First-principles data

Crystal & Symmetry & Functional & States at the Fermi level [per eV per atom] \\
\hline
TaNi₂Pd & I4/mmm, tetragonal & r2SCAN meta-GGA & 0.35 \\